DFT results

AuNi2Sn in P4/mmm | HSE06 | volume of the conventional unit cell: 57.55 Å³ | number of formula units Z: 1
trigonal PbSn in P3m1, No. 156 | r2SCAN+rVV10 | volume of the unit cell: 192.3 Å³ | number of atoms in the cell: 6
Cs2MoBr6 in Fm-3m | PET-OMat-S (machine-learned potential) | volume of the unit cell (Z = 4): 1364 Å³
D022 NbPd$_{3}$ | PBE | unit cell volume (Z = 2): 124.6 Å³
tetragonal HI$_{2}$Rb in I4/mcm, No. 140 | r2SCAN+rVV10 | unit cell volume (Z = 4): 579.0 Å³
tetragonal CuGdSi in P4/nmm, No. 129 | r2SCAN | cell volume (Z = 2): 111.7 Å³ | volume per atom: 18.61 Å³
monoclinic Mo$_{2}$S$_{5}$TeW in Cm, No. 8 | HSE06+D3(BJ) | volume of the conventional unit cell: 322.3 Å³ | number of formula units Z: 2
trigonal Hg$_{4}$Mg$_{2}$Se$_{5}$Te in P3m1, No. 156 | vdW-DF | cell volume V (Z = 1): 375.6 Å³